Simulation summary

When a (101)-oriented surface of CF-type CaAl2O4 is calculated with r2SCAN+rVV10, the E_surf is 1.96 J m⁻².
When NbSnTe3Se (Pm) is calculated with rev-vdW-DF2, the volume per atom is 29.3 Å3/atom.
When Nb3Mn8Fe (P3m1) is calculated with r2SCAN meta-GGA, the largest local spin moment inside an integration sphere is 3.12 μ_B.
When a (001)-oriented surface of Tb2Ni2Zn (Immm) (no spin) is calculated with DFT (PBEsol), the E_surf is 1.31 J m⁻².